When LaAlSe$_2$ (Pmn2$_1$, #31) is calculated with HISS, the unit-cell volume is 194.4 Å³ and the number of formula units Z is 2.
We ran r2SCAN meta-GGA on AgMnAuAsTe$_4$ (I$\bar{4}$, #82) and found that its unit-cell volume (16 atoms) is 503.1 Å³.
When NbO$_2$I (P2$_1$/m, #11) is calculated with optB86b-vdW, the volume of the conventional unit cell is 154.8 Å³ and the number of formula units Z is 2.
We ran r2SCAN meta-GGA on TmFePt$_4$ (F$\bar{4}$3m, #216) and found that its cell volume V is 414.5 Å³ and its number of formula units Z is 4.
We ran BLYP on GeSnO4 (Cmmm) and found that its unit cell volume (12 atoms) is 141.4 Å³.
We ran MACE-MPA-0 (machine-learned potential) on CoAuAl$_3$ (P3m1, #156) and found that its unit-cell volume (5 atoms) is 76.90 Å³.
We ran r2SCAN meta-GGA on Y$_4$Ni$_2$SnGe$_4$ (C2/m, #12) and found that its unit cell volume is 438.5 Å³ and its number of formula units Z is 2.
When Ba2Sm2ZnMn2TiO11 (P1) is calculated with r²SCANh, the volume of the unit cell is 478.4 Å³ and the number of formula units Z is 2.
We ran DFT-LDA on chalcopyrite LiGaTe2 (I-42d) and found that its volume of the unit cell is 450.4 Å³ and its number of atoms in the cell is 16.
When TiTaNiAl9 (Fmm2) is calculated with revTPSS, the volume of the conventional unit cell (48 atoms) is 728.8 Å³.
When Zn4Mg4TeSSe6 (Cm) is calculated with r2SCAN meta-GGA, the volume of the unit cell is 790.1 Å³, the number of atoms in the cell is 32 and the volume per atom is 24.69 Å³.
When Sr$_2$RuTaO$_6$ (C2/m, #12) is calculated with r2SCAN meta-GGA, the unit-cell volume is 251.6 Å³ and the number of atoms in the cell is 20.
When CdZn$_3$S$_4$ (P3m1, #156) is calculated with DFT (PBEsol), the cell volume is 163.9 Å³ and the number of formula units Z is 1.
When NaInNpCl$_6$ (P$\bar{3}$1c, #163) is calculated with r²SCAN+U, the unit cell volume is 579.1 Å³ and the number of formula units Z is 2.
We ran r2SCAN meta-GGA on Ga$_2$AlAs$_3$ (P6$_3$mc, #186) and found that its unit cell volume (12 atoms) is 273.6 Å³ and its volume per atom is 22.80 Å³.
We ran r²SCAN+rVV10 on K$_2$BeSnSe$_4$ (I$\bar{4}$2m, #121) and found that its volume of the unit cell (Z = 2) is 409.9 Å³ and its volume per atom is 25.62 Å³.
When Nb$_3$VO$_8$ (Cm, #8) is calculated with r2SCAN meta-GGA, the conventional cell volume (Z = 2) is 316.8 Å³.
We ran MACE-MPA-0 (machine-learned potential) on GdBi$_2$O$_4$I (P4/mmm, #123) and found that its unit cell volume is 152.7 Å³ and its number of atoms in the cell is 8.
When La2TiZnTa2O2 (P-4m2) is calculated with r2SCAN meta-GGA, the cell volume V is 170.5 Å³ and the number of formula units Z is 1.
When α-BaZr(PO4)2 (C2/m) is calculated with r²SCAN+rVV10, the volume of the unit cell is 353.0 Å³ and the number of formula units Z is 2.
We ran DFT (PBE) on W5Mo2 (Fmmm) and found that its unit cell volume is 449.2 Å³, its number of atoms in the cell is 28 and its volume per atom is 16.04 Å³.
We ran LAK on zinc-blende CuCl (F-43m) and found that its unit cell volume is 164.0 Å³ and its number of formula units Z is 4.
When Pb$_3$S$_2$I$_2$ (C2/m, #12) is calculated with rev-vdW-DF2, the volume of the unit cell (14 atoms) is 453.0 Å³ and the volume per atom is 32.36 Å³.
We ran GAM on LaYRu$_2$Ge$_2$Si$_4$ (Amm2, #38) and found that its volume of the unit cell (20 atoms) is 345.2 Å³ and its volume per atom is 17.26 Å³.